DFT results

Calculations on Sr2AgCuF8 (space group P-1) with r2SCAN yield an effective mass of electrons of 23.00 mₑ.

Calculations on TlNa2K3Cl6 (space group C2/m) with r2SCAN+rVV10 yield an effective mass of electrons of 1.10 mₑ.

Calculations on a 2D sheet of ordered AlSe0.5S0.5 with PBEsol (remark: doubtful) yield an effective mass of electrons of 0.53 mₑ.

With r2SCAN, we obtain for CaMg2S3 (space group P-3m1) an effective mass of electrons of 0.49 mₑ.

With r2SCAN, we obtain for Cd4SnTe5 (space group Imm2) an effective mass of electrons of 0.54 mₑ.

Calculations on TlPtZrLi (space group F-43m) with r2SCAN yield an effective mass of electrons of 1.30 mₑ.

With PBEsol, we obtain for CuAgCs2Te2 (space group P-6m2) an effective mass of electrons of 0.08 mₑ.

Calculations on In2CaTe4 (space group I422) with r2SCAN yield an effective mass of electrons of 0.23 mₑ.

With r2SCAN+D3(BJ), we obtain for B2S3 (space group Cmc21) an effective mass of electrons of 0.51 mₑ.

With rev-vdW-DF2, we obtain for dimorphite (As4S3) (space group Pnma) (+0.5% biaxial strain in the (001) plane) an effective mass of electrons of 0.81 mₑ.

Calculations on Sr5CaGeO8 (space group Immm) with vdW-DF yield an effective mass of electrons of 0.44 mₑ.

With TASK, we obtain for Ga3CuP2Te2 (space group P-4m2) (remark: doubtful) an effective mass of electrons of 0.26 mₑ.